Calculated properties

CaCu₆Ge₂ [No. 123], compare: mixture by RPBE -> band gap in RPBE 0.00 eV